HgMg$_{2}$S$_{2}$Se in R3m by DFT-PBEsol -> formation enthalpy -0.97 eV per atom
(010) OsBiSe surface in P2$_{1}$/c, film thickness 6.4 Å by rev-vdW-DF2 (remark: doubtful: it includes the strain energy of another functional's geometry) -> surface energy σ 1.05 J m⁻²
VFeRuAl in F-43m by DFT (r2SCAN) -> shortest Fe–Al distance 2.52 Å, shortest V–Fe distance 2.52 Å, shortest V–Ru distance 2.52 Å
Mg$_{3}$W$_{4}$Se$_{4}$S$_{4}$Cl$_{6}$ in P3, vacancy on the sulfur sublattice by the study of a defect in HSE06 (with r2SCAN+rVV10's lattice and size correction) -> HSE06 defect acceptor level above the VBM 1.68 eV, HSE06 energy separation between the deepest defect level and the nearest band edge 0.60 eV
Ti$_{6}$SeO$_{5}$ in P$\bar{6}$2m by vdW-DF-cx (remark: doubtful: it includes the strain energy of another functional's geometry) -> energy of mixing ΔE$_{mix}$ (reference states: TiO and TiSe, both in space group P$\bar{6}$m2) 235.1 meV/atom
ZrTaRu2 in P4/mmm by HSEsol -> computed band gap 0.00 eV
Cu$_{3}$AsSe$_{4}$ in P$\bar{4}$3m by DFT-PBEsol -> lowest zone-center optical phonon frequency (negative if imaginary) 59.98 cm⁻¹
LiCuSbO$_{4}$ in Imma by hybrid DFT (HSE06) -> largest sphere-integrated Cu moment magnitude 0.74 μ_B, largest sphere-integrated O moment magnitude 0.13 μ_B
ferroelectric orthorhombic HfO$_{2}$, vacancy on the hafnium sublattice by r2SCAN with HSE06 band edges -> zero-phonon transition energy for electron capture by the q = -3 defect 4.10 eV, d$_{FC}$ (electron capture, initial charge state -3) 1.57 eV, avg. phonon energy (e⁻ capture at q = -3) 55 meV, S (Huang–Rhys, lower bound) for e⁻ capture at q = -3 28.7, classical electron capture barrier for charge state -3 1.02 eV, emission maximum assuming radiative electron capture by a center of charge -3 2.53 eV
C$_{25}$H$_{32}$N$_{2}$O$_{7}$ in P1 by r2SCAN+rVV10 -> second-order elastic constant C$_{24}$ 0.0 GPa, second-order elastic constant C$_{25}$ 1.9 GPa, second-order elastic constant C$_{26}$ 0.5 GPa, second-order elastic constant C$_{34}$ 5.3 GPa, second-order elastic constant C$_{35}$ -0.7 GPa, second-order elastic constant C$_{36}$ -1.3 GPa
PbPd$_{2}$O$_{4}$ in I4$_{1}$/a by DFT (r2SCAN) -> number of 2p electrons per oxygen atom in filled states 4.8, mean energy of the filled oxygen 2p states measured from the Fermi level -4.38 eV
HfV$_{2}$SiC$_{4}$ in P3m1 by PBEsol+DMFT -> computed band gap 0.00 eV